- ZnIn$_{2}$SiO$_{6}$ (space group R3): DFT-PBEsol mean atomic volume 10.6 Å³/atom
- melt-quenched amorphous Zr$_{18.18}$Al$_{18.18}$O$_{63.64}$, W substituting for Zr (WZr), arithmetic mean over sites: DFT-r2SCAN (remark: the same calculation in HSE06 failed its lab check; a learned potential made the glass) charge-state transition level (+/2+) referenced to the VBM 2.24 eV, charge-state transition level (0/+) referenced to the VBM 2.90 eV, charge-state transition level (-/0) referenced to the VBM 3.57 eV
- NiMnV$_{4}$O$_{12}$ (space group C2): r2SCAN+U theoretical smallest direct band-gap energy E$_{g}$,dir 1.84 eV
- C$_{17}$H$_{14}$BrNO$_{4}$ (space group P-1): r2SCAN+rVV10 magnitude of C$_{Q}$(Br) 549 MHz, Br NQR frequency ν$_{NQR}$ (highest line) 275 MHz